When MgCd2Zn2S5 [Imm2] is calculated with hybrid DFT (HSE06), the longest distance from Cd to its first shell of neighbours is 2.532 Å.